Calculated properties

Calculations on the (001) surface of beta-Sn in I41/amd with r²SCAN+rVV10 yield a surface energy σ of 0.67 J m-2. When Sn (I41/amd) is measured, the mean surface energy is 0.68 J/m² (polycrystal).